First-principles data

Compound & Symmetry & System & Theory & Remark & Energy measured from that of the P-3m1 ordering with an unlike-pair fraction of 33% [meV atom⁻¹] \\
\hline
Ba3OS2 & P-3m1 & P3m1 order with 33% unlike pairs & LDA (VWN) & doubtful: it includes the strain energy of another functional's geometry & 0.009 \\